First-principles data

Ru2B3 (No. 194) by r2SCAN+SOC (remark: The undoped crystal's own electrons and holes change the coefficient by 10 μV/K or more up to 10²¹ per cm³ at 300 K, up to 10²¹ at 600 K and up to 10²¹ at 900 K, and the second set's often at heavier doping and lower temperature too. Those values hang on the overlap, and on giving electrons and holes the same relaxation time. r2SCAN can close a real gap) => intrinsic Seebeck coefficient at room temperature with DOS scattering 1 μV/K